First-principles data

ScSe(100) (Fm-3m)/SrRuO3(010) (Pnma) junction
functional: r2SCAN+rVV10
work of separation: 4.66 J/m²
shortest distance across: 1.98 Å
contact potential: -1.81 eV

zinc cadmium gallium oxide (ZnCdGa4O8) (C2/m), +2.4% shear deformation between [001] and [010]
functional: MACE-MPA-0 (machine-learned potential)
energy relative to the unstrained cell: 0.955 meV/atom
shear stress: 1.126 GPa

Nb7B6C3 (Cmmm)
functional: r²SCAN
mean Bader charge (Nb): 1.52 e
mean Bader charge (B): -0.84 e
mean Bader charge (C): -1.85 e

Ca2BeSi2O7 (P-421m), (110) surface, ending in SiO over 2 O, from the bulk band edges
functional: r²SCAN
surface ionization energy: 7.50 eV

CrSbSe2 (R-3m)
functional: r²SCAN
interband ε2 (3 eV): 13
interband ε2 (5 eV): 6.8

rubidium potassium calcium hydride (RbKCaH4) (I4mm)
functional: OFR2
volume: 19.7 Å³ per atom

Ca2MnO3 (Immm), +3.6% uniaxial strain along [010]
functional: PET-OMat-S (machine-learned potential)
energy relative to the unstrained cell: 7.423 meV/atom
uniaxial stress, positive in tension: 4.776 GPa

strontium gallium phosphide (SrGaP) (P3m1)
functional: PBEsol
volume: 23.7 Å³ per atom

LaSc2Fe (P4/mmm)
functional: r²SCAN
unscreened plasma energy of free electrons: 4.21 eV
least unscreened plasma energy over polarisations: 2.51 eV
lowest plasmon: 12.00 eV
plasmonic quality −ε1/ε2 at 633 nm: 0.33
sunlight absorbed by an opaque piece: 38 %
daylight through a 10 nm film: 24 %

Sr4SeS3 (Pm-3m)
functional: r2SCAN+rVV10
energy above hull: 11 meV/atom
cohesive energy: 4.92 eV/atom
density: 3.89 g/cm³

KxAg1−xTaO3 (x = 0.5)/SrxPb1−xSnO3 (x = 0.5) heterojunction, pseudomorphic on Sr0.5Pb0.5SnO3(001)
functional: a dielectric-dependent hybrid + spin-orbit coupling
remark: this method failed a lab check: barrier for electrons
electron barrier from the first layer into the second: 0.082 eV

molybdenum chromium aluminum germanide (Mo2CrAl3Ge3) (Fdd2)
functional: r²SCAN
largest atomic moment: 2.65 μB
magnetisation: 0.26 T
size of the spin polarisation at Fermi level: 34 %
lead of parallel spins over the best other order: 14 meV per magnetic atom

LiScO2 (I41/amd), Zr on Sc's site
functional: r2SCAN with HSE06 band edges
remark: further charges may be stable
unpaired electrons (charge +1): 0.00
unpaired electrons (charge 0): 1
unpaired electrons (charge -1): 0.00
unpaired electrons (charge -2): 1

Fe4Rh2Pd3 (P-3m1)
functional: r2SCAN + spin-orbit coupling
orbital moments (spins along [0.09 0.05 1], Rh): 0.059 μB
orbital moments (spins along [1 0.50 −0.02], Rh): 0.056 μB

KZnSeF (P6_3mc)
functional: r²SCAN
quadrupole coupling size (Zn): 1.15 MHz
highest NQR line (Zn): 0.346 MHz
field gradient Vzz (Se): -14.9 ×10²¹ V/m²
field gradient's asymmetry (Se): 0.00
field gradient Vzz (F): 6.59 ×10²¹ V/m²
field gradient's asymmetry (F): 0.00

SrMnSbF (P4/nmm)
functional: r²SCAN
mean spins with what they induce (Mn): 4.58 μB

barium strontium tantalum oxide (Ba3SrTa2O9) (P-3m1), (01-11) surface, Ba-terminated, with O beneath, from the bulk band edges
functional: r²SCAN
surface ionization energy: 4.12 eV

H2S·2HF (P1)
functional: r2SCAN+rVV10
electron density of states mass: 0.55 m_e
effective density of conduction states at 300 K: 1e+19 per cm³
distance to the next conduction band: 1.62 eV
hole mass: 2.5 m_e
hole density of states mass: 3.2 m_e
effective density of valence states at 300 K: 1.5e+20 per cm³

silicon, O(i)–Ge(Si)
functional: HSE06
binding energy (positive if they attract) (Fermi level at the valence band's top): 0.00 eV
binding energy (positive if they attract) (Fermi level at mid-gap): 0.00 eV
binding energy (positive if they attract) (Fermi level at the conduction band's bottom): 0.00 eV
binding energy (positive if they attract) (between neutral defects): 0.00 eV

indium gallium zinc oxide (R3m), Gd(In)
functional: DD-RSH-CAM
zero phonon line (electron capture at charge +1): 3.41 eV
relaxation energy (electron capture at charge +1): 1.24 eV
mean phonon energy (electron capture at charge +1): 42 meV
lower bound on the Huang Rhys factor (electron capture at charge +1): 29.1
classical barrier to nonradiative capture (electron capture at charge +1): 0.95 eV
emission peak if radiative (electron capture at charge +1): 2.17 eV

Ba2Ti6O13 (C2/m), (100) surface, ending in half a plane of O over Ba, from the bulk band edges
functional: r2SCAN+U
surface ionization energy: 2.94 eV

TaMoCo3Cu intermetallic (R3m)
functional: HSEsol
density of states within about 0.2 eV of the Fermi level: 0.520 states/eV per atom
spin polarisation near the Fermi level: -12.60 %
largest spin moment on one atom: 2.138 μB

C7H7Cl2CuN7 (P-1)
functional: r2SCAN+rVV10
electrons per atom (filled shells, H 1s): 0.7
band centre from the valence band top (filled shells, H 1s): -5.90 eV
electrons per atom (filled shells, Cl 3p): 5.7
band centre from the valence band top (filled shells, Cl 3p): -1.47 eV

YRuIn intermetallic (P-62m)
functional: r²SCAN
interband ε2 (3 eV): 12
interband ε2 (5 eV): 5.5

Hf2ZrTi3Al6 intermetallic (C2/m)
functional: WC
density of states within about 0.4 eV of the Fermi level: 0.821 states/eV per atom

RbCeSe2 (R-3m)
functional: r2SCAN+rVV10
mean Bader basin volume (Rb): 29.0 Å³
mean Bader basin volume (Ce): 21.7 Å³
mean Bader basin volume (Se): 40.5 Å³

Sc6AgGa3 intermetallic (P2_1/m)
functional: r²SCAN
states at the Fermi level per eV per atom of its element (Sc 3d): 0.92
states at the Fermi level per eV per atom of its element (Ag 4d): 0.088
states at the Fermi level per eV per atom of its element (Ga 4s): 0.017
states at the Fermi level per eV per atom of its element (Ga 4p): 0.25

MgPd12In3 (P4/mmm)
functional: r²SCAN
interband ε2 (0.5 eV): 71
interband ε2 (0.75 eV): 42
interband ε2 (1 eV): 25
interband ε2 (1.25 eV): 19
interband ε2 (1.5 eV): 26
interband ε2 (2 eV): 26

orange mercury(II) iodide (I4_1/amd)
functional: r2SCAN+rVV10
nearest neighbours (Hg–I): 2.81 Å

strontium zinc tin silicide (Sr2Zn4SnSi3) (P-4m2), 119Sn Mössbauer resonance
functional: r²SCAN
isomer shift against CaSnO3 or SnO2 (Sn): 2.11 mm/s
quadrupole splitting (Sn): 1.62 mm/s
field gradient Vzz (Sn): -19.5 ×10²¹ V/m²
field gradient's asymmetry (Sn): 0.00

Cs4Sb2O5 (Cm)
functional: r2SCAN+rVV10
nearest neighbours (Sb–O): 1.91 Å
nearest neighbours (Cs–O): 2.89 Å

TiCoAl intermetallic (Pnma)
functional: r²SCAN
unscreened plasma energy of free electrons: 2.67 eV
least unscreened plasma energy over polarisations: 2.28 eV
lowest plasmon: 17.07 eV
plasmonic quality −ε1/ε2 at 633 nm: 0.08
sunlight absorbed by an opaque piece: 40 %
daylight through a 10 nm film: 18 %